Computed values

crystal; space group; theory; remark; result
CrAl5; #167; r²SCAN; -; total magnetic moment 0.00 μB/formula unit
Nd2NiCuC4; Pmm2; r²SCAN; 4f moments left out; total magnetic moment 0.00 μB per formula unit
ScZrTiOs2Ir; P4mm; r²SCAN; -; net moment 0.00 μB/formula unit
Ni2Pd3; #164; r²SCAN; -; total magnetization 2.85 μB per formula unit